[r2SCAN] TiAl3-type HfGa3(001) surface, top layer HfGa, then 2 Ga: workfunction = 4.25 eV
[r2SCAN] RuP(111) surface in P2_13: ΔE_ads of undissociated H2 at the r²SCAN level = -0.62 eV
[r2SCAN] G-La2Si2O7 in P21/c, at 600 K: median mean free path Λ of thermal energy carriers = 3.0 nm, median heat-carrier speed = 2.1 km s⁻¹, median τ of heat-carrying phonons = 1.3 ps
[HSE06] LaSc3(BO3)4 in C2/c: calculated energy gap = 6.44 eV
[OFR2] VCo3 in P6_3/mmc: formation enthalpy = -0.19 eV per atom
[r²SCAN with HSE06 band edges] Y3Cu3Sb4 in I-43d, interstitial H (H_i): donor level (+1/0) above Ev = 0.62 eV, donor level (+1/0) below Ec = 0.01 eV
[r2SCAN] CaMg2As2 in P-3m1, T/K = 600: lattice thermal conductivity (kL) = 3.2 W/m·K, monoisotopic lattice thermal conductivity = 3.3 W/m·K, lattice thermal conductivity of a polycrystal with 100 nm grains = 2.6 W/m·K, thermal diffusivity of the lattice = 1.9 mm²/s, heat capacity at constant volume (Cv) = 1.74 MJ/(m³ K), heat-capacity-weighted anharmonic linewidth-to-frequency ratio in percent = 2.5
[r²SCAN+U] Sr3LaMn2Ti2O12 in P1: mean atomic volume = 11.7 A^3/atom